Simulation summary

DFT (r2SCAN) gives strontium magnesium fluoride (space group Cmc2₁) a highest piezoelectric harvester figure of merit of 22.0 GPa. r²SCAN+rVV10 and r²SCAN predicts that KAs (space group P212121) has a highest piezoelectric harvester figure of merit of 0.56 GPa.